Simulation summary

Mn2FeGe2 [Pnma, no. 62]
functional: r2SCAN
net moment per formula unit: 8.8 μB

PbTiO3 [R-3]
functional: r2SCAN+U+rVV10
total magnetic moment per formula unit: 0.00 μB

PdTe [P4/nmm]
functional: r2SCAN
net magnetic moment: 0.00 μB per formula unit

Ba9Sc2Si6O24 [R-3, no. 148]
functional: r2SCAN
magnetic moment: 0.00 μB/formula unit

LuPdSn [P-62m, no. 189]
functional: r2SCAN
magnetic moment: 0.00 μB per formula unit

SrCu2GeS4 [P3_221, no. 154]
functional: r2SCAN
magnetic moment: 0.00 μB per formula unit

Mg2BiN [R-3m, no. 166]
functional: r2SCANh
total magnetic moment per formula unit: 0.00 Bohr magnetons

KCeMo2O8 [P-3m1, no. 164]
functional: r2SCAN+U
magnetic moment per formula unit: 1.00 μB

Rh4O3 [P-4m2, no. 115]
functional: r2SCAN
remark: the magnetic order is undecided
net magnetic moment: 0.2 μB/formula unit

Th3P4-type La3Te4
functional: PBE
net moment: 0.00 μB/formula unit

CaAg2NpCl8 [P2/m, no. 10]
functional: r2SCAN+rVV10
magnetic moment: 0.00 μB/formula unit

manganese disilicide [I4/mmm, no. 139]
functional: PBE
remark: other calculations of this phase find no net moment
net magnetic moment: 0.93 μB per formula unit

FeIr4Cd3 [P4/mmm, no. 123]
functional: r2SCAN+SOC
remark: another spin order may be lower
total magnetic moment per formula unit: 4.43 Bohr magnetons

Ge2VPS5 [P3m1, no. 156]
functional: LDA
remark: another spin order may be lower
total magnetic moment per formula unit: 1.81 Bohr magnetons

cubic Cs2KMnF6
functional: PBE
total spin moment: 4.0 μB/formula unit

Co5Ni3SiGe3 [P3m1, no. 156]
functional: PBEsol
remark: another spin order may be lower
total magnetic moment: 1.26 μB per formula unit

Sc4ZrIn2 [P-1, no. 2]
functional: r2SCAN
magnetic moment: 0.00 μB/formula unit

CsSbSe2 [P2_1/c, no. 14]
functional: r2SCAN
total spin moment: 0.00 μB per formula unit

C15 UMn2
functional: r2SCAN
net moment per formula unit: 2.90 μB

Zn2AuInO4 [P6_3/mmc, no. 194]
functional: r2SCAN
magnetic moment: 0.00 μB per formula unit

Ca2CuAlSi2 [Pmmn, no. 59]
functional: PBE
total spin moment: 0.00 μB/formula unit

B2 HfCo
functional: PBE0
net magnetic moment: 0.97 μB/formula unit

TlBiOF2 [P21/m]
functional: r2SCAN
net magnetic moment: 0.00 μB per formula unit

Ta4CrFe3 [P4/mmm]
functional: r2SCAN
net magnetic moment: 3.30 μB/formula unit

Ag5Cu3HP4O16 [C2/c]
functional: r2SCAN+U
net moment per formula unit: 1.00 μB

La5Ga2Bi [I4/mcm]
functional: r2SCAN
total magnetic moment per formula unit: 1.0 μB

Cu3CeBi2 [P-3m1, no. 164]
functional: r2SCAN
remark: another spin order may be lower
total spin moment: 1.09 μB/formula unit

MoAs3 [P2_1/m, no. 11]
functional: r2SCAN
total magnetic moment: 0.00 μB per formula unit

PtBe [P4/mmm]
functional: r2SCAN
magnetic moment: 0.00 μB per formula unit

CrHF2 [I4_1/amd, no. 141]
functional: r2SCAN+U
magnetic moment: 0.00 μB per formula unit

Zn2Sc2O5 [Pc, no. 7]
functional: r2SCAN
total magnetic moment: 0.00 μB per formula unit

KAg2BS3 [P-1, no. 2]
functional: r2SCAN+rVV10
net magnetisation: 0.00 μB per formula unit